{"compound": "Ag₂CdSiS₂Se₂", "space_group": "C2, #5", "system": "uniaxial strain ε = -0.8% along [010]", "method": "HSE06", "volume per atom [Å³ per atom]": 24.0}
{"compound": "Sr₂MnTeO₆", "space_group": "I4/m, #87", "method": "r2SCAN+U", "ρ [g/cm3]": 5.79}
{"compound": "Ir2HfAl", "space_group": "P4/mmm", "method": "r2SCAN", "density of states at the Fermi level [per eV per atom]": 0.24}
{"compound": "Al₀.₈In₀.₂O₁.₅/4H-SiC heterojunction", "method": "r2SCAN with hybrid band edges", "remark": "a learned potential made the glass", "valence band offset ΔEv (positive if lower in Al₀.₈In₀.₂O₁.₅) [eV]": 2.892}
{"compound": "RaPbZrTiO₆", "space_group": "P4mm, #99", "method": "r2SCAN", "number of electrons in occupied 3d states per Ti atom": 2.0, "DOS-weighted average of E − E_VBM over occupied Ti 3d states [eV]": -3.49, "number of electrons in occupied 2p states per O atom": 5.0, "DOS-weighted average of E − E_VBM over occupied O 2p states [eV]": -2.38}
{"compound": "ordered Cd₀.₅Hg₀.₅S", "space_group": "R3m, #160", "system": "at p = 1.5 GPa", "method": "Stillinger-Weber (force field)", "minimum optical phonon frequency ω_min at the Γ point (imaginary modes negative) [1/cm]": 44.93}
{"compound": "CaCrB₃O₇", "space_group": "Cmme, #67", "method": "HSE06", "largest sphere-integrated Cr moment magnitude [μ_B]": 2.43}
{"compound": "Ba₃Ta₂O₈", "space_group": "R-3m, #166", "system": "free carriers (electrons)", "method": "r2SCAN with spin–orbit coupling", "largest ratio of power factor to scattering time at 900 K with a thermopower of at least 100 μV/K in magnitude [×10¹⁰ W/(m K² s)]": 13}